{"formula": "tetragonal Ca5MgAg4", "sg": "P4/mmm, No. 123", "xc": "DFT-r2SCAN", "shear modulus of elasticity [GPa]": 14.3, "tensile modulus [GPa]": 37.9, "Poisson's coefficient ν": 0.32, "mass density [g cm⁻³]": 4.15, "bulk modulus −V(∂P/∂V) [GPa]": 35.7, "universal anisotropy index A^U": 0.13}
{"formula": "rhombohedral ScInS2(0001) surface", "sg": "R-3m, No. 166", "xc": "DFT-r2SCAN", "surface ionisation energy [eV]": 4.7}
{"formula": "orthorhombic TlMgIn2Br5", "sg": "Cmc2_1, No. 36", "xc": "r²SCAN+rVV10", "Br 4p orbital occupancy per atom": 5.5, "centre of gravity of the occupied Br 4p states with respect to the top of the valence band [eV]": -2.48}
{"formula": "monoclinic Al(SeO3)2·2H2O", "sg": "P2_1/c, No. 14", "xc": "DFT-HSE06", "calculated single-spin-channel band gap [eV]": 6.34}
{"formula": "monoclinic AcBiAs2", "sg": "Pm, No. 6", "xc": "r²SCAN+rVV10 shifted to the HSE06 gap", "calculated E_onset − E_g [eV]": 0.29, "direct-transition absorption onset at α = 10 × 10⁴ cm⁻¹ [eV]": 0.82, "direct-transition absorption coefficient α(589 nm) [per μm]": 48, "η_max of an ideal 0.5 μm thick solar cell (direct transitions only) [%]": 5.6}
{"formula": "orthorhombic SrNiSn2", "sg": "Cmcm, No. 63", "xc": "DFT-r2SCAN", "wavelength of the dip in R(λ) [nm]": 530, "reflectance at the dip minimum [%]": 40}
{"formula": "monoclinic Na3PuCl8", "sg": "P2, No. 3", "xc": "r²SCAN+rVV10", "m_h* (∥ a) [m_0]": 6.3}
{"formula": "Y2FeIn8", "sg": "P4/mmm", "xc": "DFT-r2SCAN", "average Bader volume per Y atom [Å³]": 17.1, "average Bader volume per Fe atom [Å³]": 15.4, "average Bader volume per In atom [Å³]": 26.0}